Ag₆Au₅Bi in #65 by DFT-r2SCAN → shortest Au–Au distance 2.82 Å, distance between the nearest silver and gold atoms 2.87 Å, shortest Ag–Ag distance 2.88 Å, distance between the nearest gold and bismuth atoms 3.00 Å
Ba(O₂)F in #8 by DFT-r2SCAN → shortest O–O distance 1.33 Å, distance between the nearest barium and fluorine atoms 2.57 Å